DFT results

r2SCAN run on Ce2 N5 Pu1 Ta1 (Cmc21, orthorhombic) finished: energy above the convex hull = 70 meV per atom, cohesive energy E_c = 6.31 eV/atom, total DOS at the Fermi energy = 0.34 per eV per atom, γ_band = 7.11 mJ/(mol K²), mass per unit volume = 9.81 g/cm³, heat of formation with spin-orbit effects included = -1.542 eV/atom